DFT results

Within r2SCAN+rVV10, Ba2CdO2F2 (I4/mmm) is found to have a density of 5.93 g/cm³, an energy above competing phases of 84 meV/atom and a cohesive energy of 4.83 eV/atom.

Within r²SCAN, CaMg2Au4 (I4/mmm) is found to have a density of 10.62 g/cm³, an energy above competing phases of 5 meV/atom, a cohesive energy of 3.41 eV/atom and a states at Fermi level of 0.27 per eV per atom.

Bi2Cd3O6 (P-1) was studied in r²SCAN, where its density equals 7.87 g/cm³, its energy above competing phases equals 94 meV/atom and its cohesive energy equals 3.44 eV/atom.

AcPaO4 (R-3m) was studied in r²SCAN, where its density equals 9.69 g/cm³.

CrReF7 (I4mm) was studied in r2SCAN+U, where its density equals 5.28 g/cm³.

GaPH2I2 (C2221) was studied in r²SCAN, where its density equals 3.40 g/cm³, its energy above competing phases equals -23 meV/atom and its cohesive energy equals 2.61 eV/atom.

Al4PAsSb2 (I-42m) was studied in GGA-PBEsol, where its density equals 3.756 g/cm³, its mean distance to the nearest neighbour equals 2.481 Å, its lattice constant a equals 5.865 Å, its lattice constant c equals 11.76 Å and its mean distance from the Al site to its 4 nearest neighbours equals 2.544 Å.

Within GGA-PBEsol, Na2C2O4(CO3) (P-1) is found to have a density of 1.78 g/cm³.